NiCo2FeSe6 (R3) by DFT (r2SCAN) -> energy above the convex hull 107 meV atom⁻¹, cohesive energy per atom 3.66 eV atom⁻¹, DOS(E_F) 0.51 per eV per atom, unrenormalized Sommerfeld coefficient γ_0 12.1 mJ/(mol K²), mass density 6.88 g cm⁻³
Ni2SnTe2 (P63/mmc) by r2SCAN+rVV10 -> energy above the convex hull 0.0 meV atom⁻¹, cohesive energy per atom 3.94 eV atom⁻¹, DOS(E_F) 0.61 per eV per atom, unrenormalized Sommerfeld coefficient γ_0 7.20 mJ/(mol K²), mass density 7.90 g cm⁻³, E_form (SOC) -0.281 eV atom⁻¹
Y₃ZrZn₄ (P4/mmm) by DFT (r2SCAN) -> energy above the convex hull 21 meV atom⁻¹, cohesive energy per atom 3.34 eV atom⁻¹, DOS(E_F) 0.75 per eV per atom, unrenormalized Sommerfeld coefficient γ_0 14.16 mJ/(mol K²), mass density 5.99 g cm⁻³
CaMn₈S₁₆ (P3̄m1) by r2SCAN+rVV10 -> energy above the convex hull 34 meV atom⁻¹, cohesive energy per atom 4.09 eV atom⁻¹, DOS(E_F) 0.26 per eV per atom, unrenormalized Sommerfeld coefficient γ_0 15.5 mJ/(mol K²), mass density 3.42 g cm⁻³
LaScZn₂ (Fm3̄m) by DFT (r2SCAN) -> energy above the convex hull 74 meV atom⁻¹, cohesive energy per atom 3.02 eV atom⁻¹, DOS(E_F) 1.04 per eV per atom, unrenormalized Sommerfeld coefficient γ_0 9.76 mJ/(mol K²), mass density 5.74 g cm⁻³
ScTi₂NiIr₂Al₃ (Amm2) by DFT (r2SCAN) -> energy above the convex hull 61 meV atom⁻¹, cohesive energy per atom 5.63 eV atom⁻¹, DOS(E_F) 0.60 per eV per atom, unrenormalized Sommerfeld coefficient γ_0 12.78 mJ/(mol K²), mass density 8.05 g cm⁻³, E_form (SOC) -0.847 eV atom⁻¹
Mn2FeO4 (C2/m) by r2SCAN+U -> energy above the convex hull 37 meV atom⁻¹, DOS(E_F) 0.30 per eV per atom, unrenormalized Sommerfeld coefficient γ_0 4.97 mJ/(mol K²), mass density 4.95 g cm⁻³
La₂IrZn₃ (Cm) by DFT (r2SCAN) -> energy above the convex hull 28 meV atom⁻¹, cohesive energy per atom 3.75 eV atom⁻¹, DOS(E_F) 0.57 per eV per atom, unrenormalized Sommerfeld coefficient γ_0 8.10 mJ/(mol K²), mass density 8.59 g cm⁻³, E_form (SOC) -0.507 eV atom⁻¹